RPBE gives the (110) facet of Sr-Mg-Ag compound SrMg4Ag2 (I4/mmm) (slab: large) an adsorption energy of Cl by RPBE of -2.32 eV, an adsorption energy of OH by RPBE of -1.68 eV and an adsorption energy of Cl less that of OH by RPBE of -0.641 eV.